Calculated properties

ScNbN2 (space group P6_3/mmc) was studied in r2SCAN, where its magnetic moment per formula unit equals 0.00 μB. Within r2SCAN, ZrCuAl5 (space group P4/mmm) is found to have a magnetic moment per formula unit of 0.00 μB.